Calculated properties

Sr2Bi2O2Te3 [C2/m], neutral Sr vacancy, Sr-rich / r2SCAN+rVV10 / unrelaxed formation energy: 7.25 eV
rubidium gallium hydride (RbGaH2) [Pnma] / r²SCAN / rms displacement along one axis at 0 K (Rb): 0.056 Å / rms displacement along one axis at 0 K (Ga): 0.049 Å / rms displacement along one axis at 0 K (H): 0.157 Å
magnesium zinc telluride (MgZn3Te4) [P3m1] / r2SCAN+D4 / electron effective mass: 0.13 m_e
NiGeSe3 [C2/m] / r2SCAN+rVV10 / field gradient Vzz (Ni): -11.4 ×10²¹ V/m² / field gradient's asymmetry (Ni): 0.07 / quadrupole coupling size (Ni): 44.8 MHz / highest NQR line (Ni): 22.4 MHz / field gradient Vzz (Ge): 0.20 ×10²¹ V/m² / field gradient's asymmetry (Ge): 0.25